Q: What does r2SCAN give for ScCuCaTeSe₂ (space group #63)?
A: The number of electrons in occupied 3d states per Cu atom is 9.8, the barycentre of the filled part of the Cu 3d band referenced to the valence band edge E_v is -2.72 eV, the number of electrons in occupied 3d states per Sc atom is 1.7, the number of electrons in occupied 5s states per Te atom is 1.8, the barycentre of the filled part of the Te 5s band referenced to the valence band edge E_v is -11.60 eV and the number of electrons in occupied 5p states per Te atom is 4.9.

Q: What does HSE06 give for Si-site Mo (Mo_Si) in Si–N–O glass (40 at.% Si, 40 at.% N and 20 at.% O) (mean across sites) (remark: this method failed its lab check in oxides; a learned potential made the glass)?
A: The (2+/+) thermodynamic transition level above the valence band edge is 0.36 eV, the (2+/+) thermodynamic transition level below the conduction band edge is 4.33 eV, the (+/0) thermodynamic transition level above the valence band edge is 1.57 eV, the (+/0) thermodynamic transition level below the conduction band edge is 3.11 eV, the (0/-) thermodynamic transition level above the valence band edge is 3.23 eV and the (0/-) thermodynamic transition level below the conduction band edge is 1.45 eV.

Task: estimate the HSE06 result for Hf2VSi2Ge (space group Cmmm).
Answer: V/N 16.3 Å³/atom

Task: estimate the r2SCAN result for InSr₂LiB₄O₁₀ (space group #14).
Answer: energy above the convex hull 5 meV/atom, cohesive energy 6.10 eV per atom and ρ 4.07 g/cm^3